DFT results

| compound | space group | theory | distance to the next valence band [eV] |
|---|---|---|---|
| SrAgGaF6 | P-31c | r²SCAN | 0.00 |
| monoclinic Na2CaHfS4 | P2/m | r²SCAN | 0.17 |
| monoclinic C10H7N3S2 | P21/m | r2SCAN+rVV10 | 0.09 |
| monoclinic C7H3Li2NO4 | C2/c | r2SCAN+rVV10 | 0.00 |
| monoclinic C12H8N2O4S2 | C2/c | r2SCAN+rVV10 | 0.00 |
| tetragonal AgCdRhF6 | P42nm | r²SCAN | 0.00 |
| tetragonal CdZnGeSe4 | I-4 | r2SCAN+rVV10 | 0.00 |
| monoclinic C6H8CdN6O6 | P21/c | r2SCAN+rVV10 | 0.00 |
| tetragonal BeZnSi2P4 | I-4 | r²SCAN | 0.00 |
| monoclinic RbPbPO4 | P21/m | r²SCAN | 0.00 |
| orthorhombic P2O3F4 (pyrophosphoryl fluoride) | Pcca | r2SCAN+rVV10 | 0.00 |
| trigonal K3Li2PtF9 | P-3m1 | r²SCAN | 0.00 |
| TlPt2S3 | P-3m1 | r²SCAN | 0.28 |
| tetragonal RbAg2SbS4 | I-42m | r2SCAN+rVV10 | 1.06 |
| tetragonal FrI2F | P4/mmm | r2SCAN+rVV10 | 0.19 |
| triclinic C15H9NO4S | P-1 | r2SCAN+rVV10 | 0.15 |
| BiAlS3 | P21/c | r2SCAN+rVV10 | 0.05 |
| triclinic C12H11N3O3 | P-1 | r2SCAN+rVV10 | 0.01 |
| trigonal SrMgCr2O8 | P-3m1 | r²SCAN | 0.16 |
| monoclinic Zr2CoRhSb2 | Pm | r²SCAN | 0.01 |
| trigonal BiCdNpO6 | P-31c | r²SCAN | 0.40 |
| cubic Sr3B2N4 | Pm-3m | r²SCAN | 0.00 |
| monoclinic NaPaTiO5 | C2/c | r²SCAN | 0.19 |
| tetragonal Ba2ZrSe2S2 | I4/mmm | r2SCAN+rVV10 | 0.05 |